First-principles data

r2SCAN+U predicts that CoCuF4 [#65] has a nearest neighbours (Cu–F) of 1.89 Å and a nearest neighbours (Co–F) of 1.98 Å.
r²SCAN predicts that HfLaNO2 [#24] (remark: signs depend on the cell's orientation) has an ions' part of the Pockels coefficient (r52) of 4.25 pm/V, an ions' part of the Pockels coefficient (r63) of 3.44 pm/V and an ions' part of the Pockels coefficient (r41) of 1.11 pm/V.
r2SCAN+U and HSE06 gives Mn2O14P4Sr [#2] a static permittivity of 8.3.
r²SCAN gives CuMgO12P4 [#15] a site moments (Cu) of 0.76 μB.